Task: estimate the WC result for VTi₂WSe₈ (Cmm2).
Answer: theoretical electronic band gap 0.0 eV

Task: estimate the DFT-r2SCAN result for B₂AsSb (P4̄m2).
Answer: length of lattice vector a 3.549 angstrom, unit cell dimension c 5.044 angstrom, density ρ 5.706 g/cm³ and avg. NN distance rNN 2.149 angstrom